First-principles data

At the DFT (PBEsol) level, RuCu2Al6 (Cmcm) shows a unit cell volume of 580.3 Å³, a number of formula units Z of 4 and a volume per atom of 16.12 Å³. At the r2SCAN+rVV10 level, Pd3V (Pm-3m, #221) shows a volume of the unit cell (Z = 1) of 57.53 Å³. At the PET-OMat-S (machine-learned potential) level, Al3NiRhIrZr3 (P-6, #174) shows a conventional cell volume (9 atoms) of 152.5 Å³. According to optPBE-vdW, CsZn4N2As (P4/mmm) has a volume of the conventional unit cell (8 atoms) of 146.5 Å³. According to MACE-MPA-0 (machine-learned potential), V2NbTaO10 (Pm, #6) has a cell volume V of 190.4 Å³ and a number of atoms in the cell of 14. According to vdW-DF-C09, cubic barium stannate (Pm-3m, #221) has a unit-cell volume of 71.56 Å³ and a number of atoms in the cell of 5. According to MACE-MPA-0 (machine-learned potential), CoMg5 (P4/mmm, #123) (remark: doubtful: it relaxed to a cell whose proportions differ from the given one's by over 8%) has a unit cell volume of 118.8 Å³, a number of atoms in the cell of 6 and a volume per atom of 19.80 Å³. According to SevenNet-l3i5 (machine-learned potential), Zn2CuAu2Zr (C2/m, #12) has a unit cell volume (12 atoms) of 203.2 Å³ and a volume per atom of 16.93 Å³.